First-principles data

Crystal, Space group, System, lab value, Theory, Result
Li8Nb8WMo9B54, P31m, -, -, r2SCAN, V/N 8.7 Å^3/atom
In2Se3, P-3m1, -, In2Se3 (phase not stated): electronic permittivity 9.53, r2SCAN+rVV10 and r2SCAN, average electronic dielectric constant 8.85
rhombohedral BiSiTe3, "R-3, #148", interstitial hydrogen atom, -, HSE06, E(+/-) - E_VBM 0.49 eV; E_CBM - E(+/-) 0.75 eV
orthorhombic Y5Pt6, "Cmmm, #65", -, -, r2SCAN, Y 4d projected DOS at the Fermi level (states/eV per Y atom) 0.63; Pt 5d projected DOS at the Fermi level (states/eV per Pt atom) 0.22
monoclinic Tm2GaSi, "P21/m, #11", -, -, r2SCAN, formation energy -0.84 eV per atom
tetragonal ZrNbMn2, "P4/mmm, #123", -, -, r2SCAN, mean Bader atomic volume of zirconium 17.8 Å^3; mean Bader atomic volume of niobium 16.8 Å^3; mean Bader atomic volume of manganese 17.5 Å^3
sinnerite (Cu6As4S9), -, "copper interstitial, in the growth that favours it most", -, r2SCAN with HSE06 band edges, ΔH_f (E_F = E_VBM + E_g/2) 1.51 eV
trigonal SrZrTeO6, "P312, #149", -, -, r2SCAN, self-trapping energy E_ST for electrons 0.47 eV; electron polaron level depth (E_CBM − ε_pol) 1.91 eV; energy gain from electron self-localization on a metal or metalloid atom 0.47 eV